First-principles data

Within the study of a defect in DD-RSH-CAM (with r2SCAN+rVV10's lattice and size correction), S vacancy in Bi4GeS7 (P-3m1) is found to have an energy distance from the anion vacancy's deepest charge transition level to the closer band edge with the DD-RSH-CAM hybrid functional of 0.05 eV and a DD-RSH-CAM donor ionization energy of 0.05 eV.